{"formula": "ilmenite-type cobalt titanium trioxide", "xc": "r2SCAN+U", "volume of the unit cell (hexagonal axes, 30 atoms) [Å³]": 310.5, "volume per atom [Å³]": 10.35}
{"formula": "14H-carborundum", "xc": "DFT-PBEsol", "volume of the conventional unit cell (Z = 14) [Å³]": 289.9}
{"formula": "HfNiSi", "sg": "F-43m", "xc": "DFT-PBEsol", "unit cell volume (12 atoms) [Å³]": 189.1, "volume per atom [Å³]": 15.76}
{"formula": "NiO12Pu3Tl2", "sg": "P-1", "xc": "r2SCAN+U", "cell volume (18 atoms) [Å³]": 306.4, "volume per atom [Å³]": 17.02}
{"formula": "Ge5Sn", "sg": "Cm", "xc": "DFT-r2SCAN", "unit cell volume [Å³]": 298.3, "number of formula units Z": 2}
{"formula": "La4Mg5Y", "sg": "P4/mmm", "xc": "DFT-r2SCAN", "unit cell volume [Å³]": 307.5, "number of formula units Z": 1}
{"formula": "Al2CoFe3O8", "sg": "P2221", "xc": "r2SCAN+U", "unit cell volume (Z = 2) [Å³]": 281.4}
{"formula": "La2BiAs", "sg": "R-3m", "xc": "DFT-r2SCAN", "cell volume (hexagonal axes, 12 atoms) [Å³]": 397.3}
{"formula": "Ca2MgNZn", "sg": "P4/mmm", "xc": "SevenNet-l3i5 (machine-learned potential)", "unit cell volume [Å³]": 101.5, "number of atoms in the cell": 5}
{"formula": "C2GeN4", "sg": "Pn-3m", "xc": "MACE-MPA-0 (machine-learned potential)", "unit-cell volume (14 atoms) [Å³]": 338.6, "volume per atom [Å³]": 24.19}
{"formula": "O8SnTe3", "sg": "Ia-3", "xc": "HSE06+D3", "unit cell volume [Å³]": 1347, "number of formula units Z": 8}
{"formula": "BiGdS3", "sg": "R3c", "xc": "r2SCAN+rVV10", "unit cell volume (hexagonal axes, 30 atoms) [Å³]": 797.4, "volume per atom [Å³]": 26.58}
{"formula": "AcCuH6Sr", "sg": "I4mm", "xc": "r2SCANh", "unit cell volume [Å³]": 209.2, "number of atoms in the cell": 18}
{"formula": "GeO6PbSi", "sg": "P2", "xc": "PET-OMat-S (machine-learned potential)", "volume of the unit cell [Å³]": 161.6, "number of formula units Z": 1, "volume per atom [Å³]": 17.96}
{"formula": "In5P2Sb3", "sg": "Immm", "xc": "PET-MAD-S 1.6 (machine-learned potential)", "unit cell volume [Å³]": 501.3, "number of formula units Z": 2}
{"formula": "AgGa20O48Y11", "sg": "C2", "xc": "r2SCANh", "unit cell volume (160 atoms) [Å³]": 1848, "volume per atom [Å³]": 11.55}